DFT results

Calculations on rutile O₂Ti (P4₂/mnm, no. 136) with DFT (r2SCAN) yield an electrons per atom (filled shells, Ti 3d) of 1.9, a band centre from the valence band top (filled shells, Ti 3d) of -3.70 eV, an electrons per atom (filled shells, O 2p) of 4.9 and a band centre from the valence band top (filled shells, O 2p) of -2.84 eV. With r²SCAN+rVV10, we obtain for a tetragonal AlInAs₂ (001) [zincblende (100)]/tetragonal ZnSnAs₂ (100) junction, fit 3 a shortest distance across of 2.42 Å.